Simulation summary

Y4Ir2Ga (R-3m) was studied in r2SCAN, where its ⟨q_Bader⟩(Y) equals 1.57 e, its ⟨q_Bader⟩(Ir) equals -2.61 e and its ⟨q_Bader⟩(Ga) equals -1.05 e.

intermetallic La2MgAg3Al4 (P-4m2, #115) was studied in r2SCAN, where its elastic constant C11 equals 122 GPa, its elastic constant C12 equals 41.0 GPa, its elastic constant C13 equals 60.7 GPa, its elastic constant C33 equals 102 GPa, its elastic constant C44 equals 46.8 GPa and its elastic constant C66 equals 32.6 GPa.

Immm V3B4(112) on P63mc CdSe(10-10) was studied in r²SCAN+rVV10 with HSE06 band edges (remark: this method failed a lab check: a barrier's change between two metals on one substrate), where its Schottky barrier to the conduction band equals -0.228 eV and its Schottky barrier to the valence band equals 1.69 eV.

Within HSE06 with spin–orbit coupling, Hf2TiPd4As4 (Pm) is found to have a Seebeck coefficient S of the undoped material in its most conductive direction at 300 K of 3 uV/K, a Seebeck coefficient S of the undoped material in its most conductive direction at 600 K of 14 uV/K, a Seebeck coefficient S of the undoped material in its most conductive direction at 900 K of 23 uV/K, a zero-doping Seebeck coefficient at 300 K in the second most conductive principal direction of 8 uV/K, a zero-doping Seebeck coefficient at 600 K in the second most conductive principal direction of 10 uV/K and a zero-doping Seebeck coefficient at 900 K in the second most conductive principal direction of 8 uV/K.

A neutral indium monovacancy (V_In) (site 2 of 3) in ordered In0.75Ga0.25P (I2_12_12_1, #24) (periodic cell with 32 atoms) was studied in HSE06 (remark: doubtful), where its total spin moment per cell equals 0.235 μ_B and its max. atomic spin moment m_s equals 0.046 μ_B.

Within HSE06 with spin–orbit coupling, electrons in Ga4GeSb2Te (I-42m) is found to have a thermopower at 600 K for a doping level of 1e+18 cm⁻³ of -437 uV/K, a thermopower at 600 K for a doping level of 1e+19 cm⁻³ of -248 uV/K and a thermopower at 600 K for a doping level of 1e+20 cm⁻³ of -110 uV/K.

titanium cobalt nitride (Ti4CoN2) (Cmcm, #63) was studied in r2SCAN, where its computed energy gap equals 0.00 eV.

Al4NSb3 (I-42m) (+4.5% uniaxial strain along [110]) was studied in LDA, where its wavenumber of the lowest-lying optical phonon at the Brillouin zone centre (negative if imaginary) equals 82.33 cm^-1.

scandium carbide (Sc7C5) (C2/m, #12) was studied in r2SCAN, where its Bader volume averaged over Sc sites equals 10.6 Å^3 and its Bader volume averaged over C sites equals 19.2 Å^3.

Ta3B2As (P63/mmc) was studied in r2SCAN, where its L* equals 76, its CIELAB a* equals 2, its b* (CIELAB color) equals 1 and its CIELAB chroma C* equals 2.

Within r²SCAN+rVV10 with HSE06 band edges, a silver antisite on the indium site (Ag_In) in silver indium aluminum telluride (Ag2InAlTe4) (I-4, #82) (remark: further charges may be stable) is found to have an unpaired electron count at charge -1 of 1 and an unpaired electron count at charge -2 of 0.00.

Mn3Ir2Pt10Ga (Pmm2) (far pair) was studied in mTASK, where its N(E) within ~0.4 eV of E_F equals 0.631 states/eV per atom, its spin polarization near the Fermi level equals 12.53 %, its total spin moment per cell equals 13.19 μ_B and its max. atomic spin moment m_s equals 4.318 μ_B.